RbTlCoO3 (P-1) was studied in r²SCAN+U, where its effective hole mass along a direction 2° from the a axis equals 4.7 m_0 and its hole effective mass mh* at 6° to the [01−1] axis equals 17 m_0.

KSr3Br7 (C2/m) was studied in r²SCAN+rVV10, where its hole effective mass along [101] equals 1.0 m_0, its hole effective mass along [010] equals 7.2 m_0 and its hole effective mass mh* at 15° to the [10−1] axis equals 31 m_0.

Within r²SCAN+rVV10, RbLiZrBr6 (P-31c) is found to have a mh (∥ ab) of 6.2 m_0 and an effective hole mass along the crystallographic c axis of 35 m_0.

Within r²SCAN+rVV10, Pd2S3 (Cmcm) is found to have an effective hole mass parallel to a of 0.18 m_0, a hole effective mass along [010] of 2.5 m_0 and an effective hole mass along the crystallographic c axis of 5.0 m_0.